DFT results

Formula, Space group, Case, Method, Result
aluminium nitride, No. 136, Al_i, r²SCAN with HSE06 band edges, number of unpaired electrons in the +3 charge state 0.00; number of unpaired electrons in the +2 charge state 1; number of unpaired electrons in the +1 charge state 0.00; number of unpaired electrons in the 0 charge state 1; number of unpaired electrons in the -1 charge state 0.00
ordered MoS0.5Se1.5, No. 156, +3% (0001) biaxial strain, r²SCAN+D3(BJ), computed lowest direct band-gap energy E_dir 0.925 eV
Nd2NiGeO6, P21/c, -, r²SCAN, shear modulus G 82 GPa; modulus of elasticity 212 GPa
Ba2ScO3F, No. 129, -, HSE06, computed lowest direct bandgap 5.25 eV; computed band gap including spin-orbit coupling 5.00 eV
Hf2MnIr, No. 225, "Cu_Ir, 1 out of 8", PBEsol, lattice parameter along the a axis 6.356 angstrom; mean distance between the dopant and its 8 nearest neighbours 2.724 angstrom; lattice volume change on a per-atom basis -0.293 %
KYHf3CN4, No. 160, -, HSE06, computed lowest direct bandgap 1.99 eV
PdPtAuTe4, No. 74, -, r²SCAN+rVV10, Pd 4d projected DOS at the Fermi level (states/eV per Pd atom) 0.31; Pt 5d projected DOS at the Fermi level (states/eV per Pt atom) 0.19; Au 5d projected DOS at the Fermi level (states/eV per Au atom) 0.12; Te 5s projected DOS at the Fermi level (states/eV per Te atom) 0.031; Te 5p projected DOS at the Fermi level (states/eV per Te atom) 0.39
eta-Ti3NiAl2N, -, -, r²SCAN, free-carrier plasma frequency 1.6 eV; rms Fermi velocity √⟨v_F²⟩ 0.22 ×10⁶ m/s; DOS at E_F summed over both spin channels 0.27 per eV per atom; dimensionless electron–phonon coupling (EPC) strength λ 0.18; transport electron-phonon coupling constant 0.18; phonon energy at which the cumulative transport electron-phonon coupling reaches half its total 30 meV